Calculated properties

HfSi5C6 (space group R3, rhombohedral) / PET-OMAD-S (machine-learned potential) / frequency of the lowest Γ-point optical mode (negative values denote imaginary frequencies): 132.1 cm-1
Pb3As4 (space group P-43m, cubic) / PET-OMAD-S (machine-learned potential) / frequency of the lowest Γ-point optical mode (negative values denote imaginary frequencies): 17.14 cm-1